Computed values

Within r²SCAN+rVV10, CuH2C10O4F12 in P-1 is found to have an electron DOS effective mass of 20 m_0, a N_C (300 K) of 2.2e+21 per cm³, a ΔE to next CB (same spin) of 0.82 eV, an opposite-spin CB edge relative to the overall CB minimum of 0.78 eV, a hole DOS mass m_dh of 19 m_0 and an effective valence band density of states (300 K) of 2.1e+21 per cm³.